First-principles data

We ran DFT (r2SCAN) on HfTaMo₄ (Cmmm) and found that its theoretical energy gap including spin-orbit interaction is 0.00 eV.
When L21 YAu₂In is calculated with DFT (r2SCAN), the theoretical energy gap including spin-orbit interaction is 0.00 eV.
When Pt₆CuSn (P4/mmm) is calculated with DFT (r2SCAN), the theoretical energy gap including spin-orbit interaction is 0.00 eV.
When Sr₃Sb₂O (Cmcm) is calculated with hybrid DFT (HSE06), the theoretical energy gap including spin-orbit interaction is 0.00 eV.
When HfZrTiIr (Imm2) is calculated with DFT (r2SCAN), the theoretical energy gap including spin-orbit interaction is 0.00 eV.
When BiNb4Se8 (Imm2) is calculated with DFT (r2SCAN), the theoretical energy gap including spin-orbit interaction is 0.00 eV.
When Pd₂HfGa (P6₃/mmc) is calculated with DFT (r2SCAN), the theoretical energy gap including spin-orbit interaction is 0.00 eV.
When a configurationally random alloy of AgIn(Se₁₋ₓSₓ)₂ (x = 0.625) (I4̄2d) is calculated with hybrid DFT (HSE06), the theoretical energy gap including spin-orbit interaction is 1.25 eV and the theoretical bowing parameter b of the energy gap is 0.02 eV.
We ran hybrid DFT (HSE06) on Sb₂As (C2/m) and found that its theoretical energy gap including spin-orbit interaction is 0.00 eV.
We ran DFT (r2SCAN) on La₃Ag₃Au₂ (P6̄2m) and found that its theoretical energy gap including spin-orbit interaction is 0.00 eV.
We ran DFT (r2SCAN) on VPd₉Au₂ (P4/mmm) and found that its theoretical energy gap including spin-orbit interaction is 0.00 eV.
When Ni₂PtP (Cmcm) is calculated with DFT (r2SCAN), the theoretical energy gap including spin-orbit interaction is 0.00 eV.
When a random alloy of In0.208Al1.792O3 (R-3c) is calculated with hybrid DFT (HSE06), the theoretical energy gap including spin-orbit interaction is 6.45 eV.
When AgBiGeTe₃ (P2₁/m) is calculated with r2SCAN+rVV10, the theoretical energy gap including spin-orbit interaction is 0.00 eV.
We ran HSEsol on Cd₃₁SnSe₂₄S₈ (P1) and found that its theoretical energy gap including spin-orbit interaction is 0.93 eV, its crystal density is 5.48 g/cm3 and its E_compound − E_competing phases is 18 meV/atom.
When a random alloy of Al0.923B0.077As (F-43m) is calculated with hybrid DFT (HSE06), the theoretical energy gap including spin-orbit interaction is 1.91 eV and the theoretical bowing parameter b of the energy gap is 1.27 eV.